First-principles data

CaB2C2 in No. 140, temperature: 300, grain: 50 by Boltzmann equation in PET-MAD, on a structure that the potential relaxed and DFT didn't => relative weight of the Wigner coherence term in κ_lat at 300 K (BTE with an ML interatomic potential) 1.40 %, relative contribution of four-phonon processes to the scattering of heat-carrying modes at 300 K, from the Boltzmann transport equation with a machine-learned potential 8.1 %, phonon MFP at 50% of cumulative κL at 300 K from the Boltzmann transport equation with an MLIP 22.1 nm, phonon thermal conductivity along a at 300 K from the BTE with MLIP force constants 37.57 W/(m K), MLIP-BTE κl ∥ b at 300 K 37.57 W/(m K), phonon thermal conductivity along the c axis at 300 K from the BTE with an ML potential 15.45 W/(m K)
GaGeO3 in No. 162, temperature: 300 by Boltzmann equation in PET-MAD, on a structure that the potential relaxed and DFT didn't => relative weight of the Wigner coherence term in κ_lat at 300 K (BTE with an ML interatomic potential) 1.71 %, relative contribution of four-phonon processes to the scattering of heat-carrying modes at 300 K, from the Boltzmann transport equation with a machine-learned potential 3.1 %, phonon MFP at 50% of cumulative κL at 300 K from the Boltzmann transport equation with an MLIP 134.4 nm, phonon thermal conductivity along a at 300 K from the BTE with MLIP force constants 26.20 W/(m K), MLIP-BTE κl ∥ b at 300 K 26.20 W/(m K), phonon thermal conductivity along the c axis at 300 K from the BTE with an ML potential 15.31 W/(m K)
YAl3O6 in No. 12, temperature: 300, grain: 20 by Boltzmann equation in PET-MAD, on a structure that the potential relaxed and DFT didn't => relative weight of the Wigner coherence term in κ_lat at 300 K (BTE with an ML interatomic potential) 4.50 %, relative contribution of four-phonon processes to the scattering of heat-carrying modes at 300 K, from the Boltzmann transport equation with a machine-learned potential 3.2 %, phonon MFP at 50% of cumulative κL at 300 K from the Boltzmann transport equation with an MLIP 14.4 nm, phonon thermal conductivity along a at 300 K from the BTE with MLIP force constants 12.51 W/(m K), MLIP-BTE κl ∥ b at 300 K 13.66 W/(m K), phonon thermal conductivity along the c axis at 300 K from the BTE with an ML potential 11.00 W/(m K)
TbMnO3 in No. 62, temperature: 300 by Boltzmann equation in PET-OMat, on a structure that the potential relaxed and DFT didn't => relative weight of the Wigner coherence term in κ_lat at 300 K (BTE with an ML interatomic potential) 9.32 %, relative contribution of four-phonon processes to the scattering of heat-carrying modes at 300 K, from the Boltzmann transport equation with a machine-learned potential 8.0 %, phonon MFP at 50% of cumulative κL at 300 K from the Boltzmann transport equation with an MLIP 28.3 nm, phonon thermal conductivity along a at 300 K from the BTE with MLIP force constants 4.83 W/(m K), MLIP-BTE κl ∥ b at 300 K 4.12 W/(m K), phonon thermal conductivity along the c axis at 300 K from the BTE with an ML potential 5.04 W/(m K)